r²SCAN+rVV10 gives ordered Ta0.25Nb0.75S2 in R-3m an incompressibility of 46 GPa.